Simulation summary

When Zn2Pt9Cr [P4/mmm, No. 123] is calculated with DFT (r2SCAN), the cell volume is 177.2 Å³ and the number of formula units Z is 1. When Ti3HfCN3 [R3m, No. 160] is calculated with DFT (r2SCAN), the cell volume (hexagonal axes, Z = 3) is 245.3 Å³ and the volume per atom is 10.22 Å³. We ran DFT (r2SCAN) on MoTaSi2 [R-3m] and found that its cell volume (hexagonal axes) is 194.4 Å³, its number of atoms in the cell is 12 and its volume per atom is 16.20 Å³. When SnU [R-3m, No. 166] is calculated with OFR2, the cell volume (hexagonal axes, 6 atoms) is 137.8 Å³ and the volume per atom is 22.96 Å³. We ran PET-OMAD-S (machine-learned potential) on Ta2Nb2VN5 [P3m1] and found that its cell volume (10 atoms) is 102.4 Å³ and its volume per atom is 10.24 Å³. We ran DFT (r2SCAN) on InLu3N4 [I4/mmm, No. 139] and found that its cell volume is 211.3 Å³, its number of formula units Z is 2 and its volume per atom is 13.21 Å³. We ran PET-OMat-S (machine-learned potential) on Ni3Co2Fe [C2/m, No. 12] and found that its cell volume is 131.3 Å³ and its number of atoms in the cell is 12. When Ni3LaSi [P4mm, No. 99] is calculated with DFT (r2SCAN), the cell volume (5 atoms) is 78.57 Å³. When MgCuO2 [P-6m2] is calculated with DFT (r2SCAN), the cell volume (4 atoms) is 43.29 Å³. When Ga6Cu3Ca2 [P-62m, No. 189] is calculated with r²SCAN-L, the cell volume (Z = 1) is 202.0 Å³. We ran DFT (r2SCAN) on Pd5Ca2O12 [P-1, No. 2] and found that its cell volume (19 atoms) is 249.1 Å³. When Ag3As [P63/mmc] is calculated with rSCAN, the cell volume is 150.8 Å³ and the number of formula units Z is 2. We ran PET-OMAD-S (machine-learned potential) on Cu2NaPSe3S [Cm, No. 8] and found that its cell volume (Z = 2) is 333.8 Å³ and its volume per atom is 20.86 Å³. We ran hybrid DFT (HSE06) on V2Ni2PtPd [Pmm2] and found that its cell volume (6 atoms) is 75.73 Å³ and its volume per atom is 12.62 Å³. When FeMn2Si6 [P4/mmm, No. 123] is calculated with DFT (r2SCAN), the cell volume (Z = 1) is 113.6 Å³. We ran MACE-MPA-0 (machine-learned potential) on Ga3CuAs2Se2 [P-4m2, No. 115] and found that its cell volume is 186.1 Å³ and its number of atoms in the cell is 8. When PuIn2RbI6 [R3, No. 146] is calculated with r²SCAN+U, the cell volume (hexagonal axes, Z = 3) is 1480 Å³ and the volume per atom is 49.34 Å³. We ran vdW-DF2 on Na2SiO3 [Cmc21] and found that its cell volume (Z = 4) is 319.9 Å³. When LiYF4 (YLF) [I41/a, No. 88] is calculated with PBE+D3, the cell volume (24 atoms) is 289.2 Å³. We ran DFT (r2SCAN) on PtFe3N [Pm-3m, No. 221] and found that its cell volume is 56.90 Å³ and its number of atoms in the cell is 5. When RuAc2O5 [I4/m, No. 87] is calculated with DFT (r2SCAN), the cell volume is 519.4 Å³ and the number of formula units Z is 4. We ran N12 on ordered Mg0.75Zn0.25O [Pm-3m, No. 221] and found that its cell volume (8 atoms) is 73.75 Å³. We ran DFT (r2SCAN) on CdHg2STe2 [Cm, No. 8] and found that its cell volume is 383.7 Å³, its number of formula units Z is 2 and its volume per atom is 31.97 Å³. When CsI (cesium iodide) [P-6m2, No. 187] is calculated with hybrid DFT (HSE06), the cell volume (Z = 1) is 118.6 Å³. We ran DFT (r2SCAN) on Au7Ag2Na3 [R-3m, No. 166] and found that its cell volume (hexagonal axes) is 732.2 Å³ and its number of atoms in the cell is 36. We ran DFT-PBEsol on pilsenite (Bi4Te3) [R-3m] and found that its cell volume (hexagonal axes, Z = 3) is 703.9 Å³. We ran DFT-PBEsol on AlCuIr2 [Fm-3m, No. 225] and found that its cell volume (16 atoms) is 209.0 Å³ and its volume per atom is 13.06 Å³. When RhReZr2 [P4/mmm, No. 123] is calculated with GAM, the cell volume is 71.78 Å³ and the number of formula units Z is 1. We ran DFT (r2SCAN) on Os2Ca2Si2C [C2/m, No. 12] and found that its cell volume is 243.5 Å³, its number of atoms in the cell is 14 and its volume per atom is 17.39 Å³. When Ga3ScLa4O12 [P-1, No. 2] is calculated with r²SCAN+rVV10, the cell volume (Z = 1) is 241.8 Å³. We ran DFT-PBEsol on Ti2Ag [I4/mmm] and found that its cell volume is 99.41 Å³ and its number of atoms in the cell is 6. When Sn3O4 (tritin tetroxide) [P21/c, No. 14] is calculated with r²SCAN+rVV10, the cell volume (Z = 2) is 226.1 Å³.